Calculated properties

Formula	Symmetry	Theory	Volume of the conventional unit cell [Å³]	Number of atoms in the cell
monoclinic BaFeF5	Cm, #8	DFT-r2SCAN	413.0	28